DFT results

Nb3Ge (P42/n) by r²SCAN → shear modulus 69 GPa, modulus of elasticity in tension 184 GPa
trigonal In3P2Sb (P31m) by GGA-PBEsol → atomic volume 28.2 Å³/atom
P63/mmc BN(0001) on F-43m GaSb(110) by r2SCAN+rVV10 with HSE06 band edges → Ev(film) - Ev(substrate) -2.12 eV, Ec(film) - Ec(substrate) 2.78 eV
cubic NiSbS (P2_13) by r²SCAN → volume-normalized absorption cross section of a small nanosphere in water (400–700 nm) 11 μm²/μm³, volume-normalized absorption cross section of a small nanosphere in water (700–1350 nm) 5.2 μm²/μm³
monoclinic ZnInBrCl2 (P2_1/m) by r2SCAN+rVV10 → atomic volume 27.2 Å³/atom
C6H10S (C2/c) by r2SCAN+rVV10 → hull distance 170 meV per atom, crystal binding energy relative to isolated atoms 4.30 eV atom⁻¹, theoretical density 1.18 g/cm3
MnWO4 (P2/c), at 600 K by r2SCAN+U → lattice thermal conductivity along the a axis 2.8 W m⁻¹ K⁻¹, b-axis lattice thermal conductivity 2.0 W m⁻¹ K⁻¹, c-axis lattice thermal conductivity 4.0 W m⁻¹ K⁻¹
orthorhombic K4O(SO4) (Cmc2_1) by r2SCAN+rVV10 → bulk modulus 28 GPa